First-principles data

With r2SCAN with HSE06 band edges, we obtain for a vacancy on the O sublattice in NaVO$_2$F$_2$ in P2$_1$ (Wyckoff position 2a (0.22, 0.04, 0.56)) (remark: further charges may be stable) a N$_{unpaired}$ (q = +2) of 0.00 and a N$_{unpaired}$ (q = +1) of 1.
With DFT-r2SCAN, we obtain for Hf$_3$Co$_8$Zn in R3m a magnetic moment per atom of 0.8 μB per atom.
With DFT-r2SCAN, we obtain for Ti$_2$NbPd in P4/mmm a G of 53 GPa and a Young's modulus (Y) of 143 GPa.
Calculations on SrCaBi2F10 in C2 with DD-r2SCANH yield a computed band gap of 7.9 eV.